YIrAsO (P4/nmm) by r²SCAN => N(E_F) 0.25 per eV per atom
CaGa₂Al₄ (P4₂/mnm, tetragonal) by r²SCAN => spectral width of the indefinite-permittivity range 0.00 eV, average interband ε₂ between 800 and 2500 nm 60